PBEsol predicts that NbP [P-6m2] has a conventional cell volume (Z = 1) of 31.18 Å³.
SevenNet-l3i5 (machine-learned potential) predicts that Li4HfPtO6 [C2] has a unit-cell volume of 238.6 Å³ and a number of atoms in the cell of 24.
r2SCAN predicts that Hf2VPtN [P4/mmm, tetragonal] has a cell volume (5 atoms) of 75.95 Å³ and a volume per atom of 15.19 Å³.
HSE06 predicts that Y2AgTe [R-3m, rhombohedral] has a unit-cell volume (hexagonal axes, 12 atoms) of 337.4 Å³ and a volume per atom of 28.12 Å³.
PBE0 predicts that Li2TlAsI6 [R-3] has a unit cell volume (hexagonal axes, 30 atoms) of 1143 Å³ and a volume per atom of 38.10 Å³.
r2SCAN+rVV10 predicts that RbNbCl6 [F-43m, cubic] has a unit-cell volume of 963.5 Å³ and a number of atoms in the cell of 32.
HSE06 gives Tm2S3 [Pnma] a unit cell volume of 411.0 Å³, a number of formula units Z of 4 and a volume per atom of 20.55 Å³.
r2SCAN predicts that Ca2Ag3AuIn2 [P-4m2, tetragonal] has a conventional cell volume (8 atoms) of 171.1 Å³.
r2SCAN predicts that CsTi2SbO6 [P-1, triclinic] has a volume of the unit cell (20 atoms) of 353.6 Å³.
r2SCAN predicts that ScPt2Al4 [Pnma] has a unit-cell volume of 465.9 Å³, a number of atoms in the cell of 28 and a volume per atom of 16.64 Å³.
PBEsol gives Sc3RuGaAl2Ge2 [Amm2, orthorhombic] a unit cell volume of 307.0 Å³ and a number of atoms in the cell of 18.
PBEsol predicts that Ga6AlN2As5 [Cm, monoclinic] has a unit cell volume (Z = 2) of 526.9 Å³.